1. LaCo4 (I4/mmm): r2SCAN+SOC net spin magnetization 0.96 T
2. YCo₂P₂ (P4/nmm): r2SCAN+SOC net spin magnetization 0.12 T
3. MgNb₃Fe₈ (R3m): r2SCAN+SOC net spin magnetization 1.13 T
4. Co2ZnIn5 (P42/m): r2SCAN+SOC net spin magnetization 0.07 T
5. BiMg₂ZrO₆ (R3): r2SCAN+SOC net spin magnetization 0.10 T
6. Nb3Fe8Ga (P3m1): r2SCAN+SOC net spin magnetization 1.18 T
7. Co3B (Pnma): r2SCAN+SOC net spin magnetization 1.33 T; vs measured: saturation moment per atom 0.833 μB (Fe3C type)
8. Sc₆Mn₂Ag (Immm): r2SCAN+SOC net spin magnetization 0.20 T
9. FeNi₂InN (P4/mmm): r2SCAN+SOC net spin magnetization 0.46 T
10. Fe₈Co₂Rh (C2/m): r2SCAN+SOC net spin magnetization 2.37 T
11. Mn₇ZnN₂ (P4/mmm): r2SCAN+SOC net spin magnetization 1.11 T
12. CrMnRuSi (F4̄3m): r2SCAN+SOC net spin magnetization 0.23 T